At the r2SCAN+rVV10 level, trigonal IrScBiO₆ in P3̄1c, #163 shows a unit cell volume (18 atoms) of 232.4 Å³.